First-principles data

When Ac2MnSnO6 (space group C2/m) is calculated with r2SCAN+U, the calculated least direct gap is 2.27 eV and the calculated band gap with spin-orbit coupling is 2.28 eV.
When Be2GeS4 (space group I-4) is calculated with r2SCAN, the calculated least direct gap is 2.66 eV.
We ran HSE06 on KSi2As3 (space group C2/c) and found that its calculated least direct gap is 1.57 eV.
We ran HSE06 on Cs3Ge3As (space group R3m) and found that its calculated least direct gap is 1.92 eV, its calculated band gap with spin-orbit coupling is 1.80 eV, its density is 3.85 g/cm³ and its energy above competing phases is 31 meV/atom.
When CsBaTaSe4 (space group P2_1/m) is calculated with r2SCAN+rVV10, the calculated least direct gap is 2.50 eV and the calculated band gap with spin-orbit coupling is 2.38 eV.
We ran r2SCAN+U on Cu2VO3(AsO4) (space group Cc) and found that its calculated least direct gap is 2.25 eV.
We ran HSE06 on NaNpCl6 (space group C2/m) and found that its calculated least direct gap is 2.38 eV.
We ran r2SCAN+rVV10 on C21H14N2O2 (space group P-1) and found that its calculated least direct gap is 1.36 eV.
When β-SrBr2 (space group Fm-3m) is calculated with HSE06, the calculated least direct gap is 5.64 eV.
When C14H15NO3S (space group P2_1) is calculated with HSE06, the calculated least direct gap is 3.96 eV and the calculated band gap with spin-orbit coupling is 3.95 eV.
We ran r2SCAN+rVV10 on EuZnCl4 (space group I4_1/a) and found that its calculated least direct gap is 1.24 eV.
We ran HSE06 on C19H14NOPS (space group P-1) and found that its calculated least direct gap is 4.08 eV and its calculated band gap with spin-orbit coupling is 4.06 eV.
We ran HSE06 on RbAg3Ca4F12 (space group Im-3) and found that its calculated least direct gap is 4.45 eV and its calculated band gap with spin-orbit coupling is 4.34 eV.
We ran HSE06 on SrV3O7 (space group Pmmn) and found that its calculated least direct gap is 3.82 eV.
When BaSmCuSe2S (space group Cmcm) is calculated with r2SCAN+rVV10 (remark: 4f levels left out), the calculated least direct gap is 1.45 eV.
We ran HSE06 on C16H20Co3N14O12 (space group P-1) and found that its calculated least direct gap is 2.79 eV.
When Nb3TeICl6 (space group P3m1) is calculated with HSE06, the calculated least direct gap is 1.57 eV, the calculated band gap with spin-orbit coupling is 1.56 eV and the calculated least direct gap with spin-orbit coupling is 1.56 eV.
We ran HSE06 on Be2GeSiN4 (space group Pmc21) and found that its calculated least direct gap is 5.88 eV, its calculated band gap with spin-orbit coupling is 5.88 eV, its density is 4.18 g/cm³ and its energy above competing phases is 11 meV/atom.
We ran HSE06 on CsK3Mg2Sn2 (space group Pm) and found that its calculated least direct gap is 0.76 eV, its calculated band gap with spin-orbit coupling is 0.47 eV and its calculated least direct gap with spin-orbit coupling is 0.71 eV.
We ran HSE06 on Ac2HgOsO8 (space group C2/m) and found that its calculated least direct gap is 2.11 eV, its calculated band gap with spin-orbit coupling is 1.92 eV and its calculated least direct gap with spin-orbit coupling is 2.00 eV.
We ran r2SCAN on ZnCrTiS4 (space group Imma) and found that its calculated least direct gap is 0.31 eV.
When C6H17Cl2N3O5Pt (space group P-1) is calculated with HSE06, the calculated least direct gap is 4.05 eV, the calculated band gap with spin-orbit coupling is 4.11 eV and the calculated least direct gap with spin-orbit coupling is 4.11 eV.
We ran HSE06 on C16H12BrMnN2O3S (space group P-1) and found that its calculated least direct gap is 2.36 eV and its calculated band gap with spin-orbit coupling is 2.36 eV.
When Ca4AsPO (space group I4mm) is calculated with HSE06, the calculated least direct gap is 2.25 eV and the calculated band gap with spin-orbit coupling is 1.99 eV.